Simulation summary

Within MS-B86bl, orthorhombic Ta3N5 is found to have a volume of the unit cell (Z = 4) of 412.8 Å³.